- tetragonal NaPuWO4(SO4) (space group I-4): r²SCAN magnetisation 0.38 T
- rhombohedral K2Mg3AcF12 (space group R-3m): r²SCAN net spin moment (with spin-orbit coupling) 1.00 μB per formula unit
- tetragonal La2Ti3VO10 (space group I-4m2): r²SCAN formation energy -3.38 eV per atom
- In2SnO5 (space group Cmcm): r²SCAN mean phonon frequency (In) 176 cm-1, mean phonon frequency (Sn) 210 cm-1, mean phonon frequency (O) 434 cm-1
- spinel cadmium chromium selenide (space group Fd-3m): PBE0 Debye temperature 272 K; vs observed: Debye temperature = 360 K (spinel, 90 K)
- HfTiGe2O8 (space group Imm2): r2SCAN+rVV10 calculated smallest direct gap 2.164 eV
- orthorhombic ordered Sr0.5Ca3.5Co3FeO12 (space group Amm2): HSE06 calculated band gap 0.00 eV
- Ti2WC2Si (space group P-6m2): r²SCAN density of states within about 0.4 eV of the Fermi level 0.371 states/eV per atom
- trigonal WTiSi3C5 (space group P3m1): SCAN+rVV10 volume 11.3 Å³ per atom
- CaCu2Al2 (space group I4/mmm): r²SCAN formation energy -0.29 eV per atom
- cubic Y3Au3Bi4 (space group I-43d), Y-on-Au antisite: r2SCAN+rVV10 with HSE06 band edges transition level above valence band (+2/+1) 0.35 eV, transition level below conduction band (+2/+1) 0.39 eV, transition level above valence band (+1/0) 0.56 eV, transition level below conduction band (+1/0) 0.19 eV
- amorphous As25Sb5Se41.3Te28.7: HSE06 (remark: a learned potential made the glass) calculated gap without tail states 1.734 eV
- MgCdS2 (space group R32): r²SCAN density 2.82 g/cm³, energy above competing phases 119 meV/atom, cohesive energy 3.29 eV/atom
- orthorhombic Fr2LiH3 (space group Cmcm): r2SCAN+rVV10 electron mass (along c) 0.60 m_e, electron mass (along b) 0.67 m_e, electron mass (along a) 0.72 m_e
- Sr2InRhO6 (space group P21/c): r²SCAN electron density of states mass 3.3 m_e, effective density of conduction states at 300 K 1.5e+20 per cm³, distance to the next conduction band of its spin 0.01 eV, hole mass 8.4 m_e, hole density of states mass 9.4 m_e, effective density of valence states at 300 K 7.2e+20 per cm³
- MoxW1−xSe2 (x = 0.75)/WSSe heterobilayer: HSE06 with r2SCAN's spin-orbit shift calculated lower sheet's gap 1.904 eV, calculated upper sheet's gap 1.776 eV
- Ag3Sn (space group Imm2): r²SCAN electron phonon coupling lambda 0.40, three lowest branches share of lambda 42 %, superconducting temperature 0.15 K, superconducting temperature anisotropic 0.16 K, superconducting temperature by McMillan's formula 0.17 K, superconducting temperature by Allen and Dynes formula 0.18 K; vs observed: Ag3Sn (Pmmn): superconducting temperature = 1.36 K
- orthorhombic dicalcium silicide (space group Pnma), p-type transport: HSE06 with spin–orbit coupling highest power factor over relaxation time (300 K) 5.0 ×10¹⁰ W/(m K² s), highest power factor over relaxation time (600 K) 11 ×10¹⁰ W/(m K² s), highest power factor over relaxation time (900 K) 17 ×10¹⁰ W/(m K² s)
- hexagonal LaPd4Ga6 (space group P-6m2): r²SCAN absorption of a small sphere in water (400 to 700 nm) 21 μm²/μm³, absorption of a small sphere in water (700 to 1350 nm) 3.4 μm²/μm³
- monoclinic V2MoF8 (space group C2/m): r2SCAN+U formation energy -2.93 eV per atom
- Fdd2 PtF4(010) on P4/nmm CaHCl(001): r2SCAN+rVV10 shortest distance across 2.15 Å
- MgNiO2 (space group P4/mmm): r2SCANh calculated band gap 4.17 eV
- cubic Ti3GaH (space group Pm-3m), (211) face: r²SCAN surface energy 2.09 J/m²
- trigonal MoRu6Co3 (space group P3m1), +2% equibiaxial strain in (10-10): SevenNet-l3i5 (machine-learned potential) volume 13.6 Å³ per atom